First-principles data

We ran r2SCAN+rVV10 on tetragonal ordered NaIn<sub>0.5</sub>Al<sub>0.5</sub>S<sub>2</sub> [I-4] and found that its nearest neighbours (Al–S) is 2.25 Å, its nearest neighbours (In–S) is 2.46 Å and its nearest neighbours (Na–S) is 2.74 Å. When amarantite (Fe<sub>2</sub>O(SO<sub>4</sub>)<sub>2</sub>·7H<sub>2</sub>O) is calculated with r2SCAN+U+rVV10, the hole mass (at 19° from c) is 7.8 m_e, the hole mass (at 21° from the normal to the bc plane) is 9.6 m_e and the hole mass (at 10° from the normal to the ac plane) is 16 m_e.